Simulation summary

Crystal  Space group  Method  Remark  Magnetic moment [μB/formula unit]
Sr2NiAl3O8  P2_1, no. 4  PBE+U  another spin order may be lower  3.00
Mn2Pd4InBi  R-3m, no. 166  DFT-HSE06  another spin order may be lower  9.41
Hf2Ta4W7  R-3m  BEEF-vdW  -  0.00
Ti3Ni20Si6  Fm-3m  DFT-r2SCAN  -  0.00
MgAg3Al2  Immm  DFT-r2SCAN  -  0.00
BaSrTeO5  Pnma, no. 62  DFT-r2SCAN  -  0.00
Mn3Co3Si2  R3m, no. 160  HSE03  -  14.00
ScNbTcIn  F-43m, no. 216  DFT-r2SCAN  -  0.00
ScFe  Pm-3m, no. 221  DFT-r2SCAN  -  1.49
Ti3Co2Ni4Sn3  P-3m1, no. 164  DFT-r2SCAN  -  0.00
BiRuO3  Pm-3m, no. 221  DFT-r2SCAN  another spin order may be lower  1.12
Ca2Pt2Zn  Cmmm  DFT-r2SCAN  -  0.00
Sc6NbIn5  Cmmm, no. 65  DFT-r2SCAN  -  0.00
Ac3BeN3  P4/mmm  DFT-r2SCAN  -  0.00
Mg3PuZr2N6  C2/m  DFT-r2SCAN  -  4.00
Ca2MnO3  P-3m1  DFT-PBEsol  other calculations of this phase find no net moment  5.00
RhAgP2O8  C2/m, no. 12  PBEsol+SOC  -  0.4
Mn2CoGaN  P4/mmm, no. 123  DFT-PBEsol  another spin order may be lower  2.67
GeS2  P-3m1, no. 164  DFT-r2SCAN  -  0.00
TbAg2Si2  I4/mmm, no. 139  DFT-r2SCAN  4f moments left out  0.00
Sr2LuBiO6  P21/c  DFT-r2SCAN  -  0.00
PdBrCl  Pc, no. 7  r2SCAN+rVV10  -  0.00
C15 LuCo2  -  DFT-PBE  -  1.96
Sn3I4Cl2  Pnma, no. 62  rev-vdW-DF2  -  0.00
AlTeI  Pnnm  DFT-HSE06  -  0.00
HfNb3Co8Al4  Pm-3m, no. 221  DFT-r2SCAN  another spin order may be lower  7.00
Bi2OS2  P4/nmm, no. 129  r2SCAN+D4  -  0.00
Tl2CN2  C2/m, no. 12  r2SCAN+rVV10  -  0.00
alpha-TaO(PO4)  -  DFT-r2SCAN  -  0.00
CdMn2O4  Fddd  revTPSS  -  0.00
C9H5N2NiS2  C2/c, no. 15  r2SCAN+rVV10  -  0.00
K2MgCrF6  I4/mmm, no. 139  DFT-r2SCAN  -  4.0